First-principles data

compound, symmetry, functional, result
MgCdHg₈Se₁₀, P3m1, MACE-MPA-0 (machine-learned potential), unit cell volume (20 atoms) 611.8 Å³
cubic perovskite cesium lead trichloride, -, MACE-MPA-0+D3(BJ) (machine-learned potential), unit cell volume (5 atoms) 183.8 Å³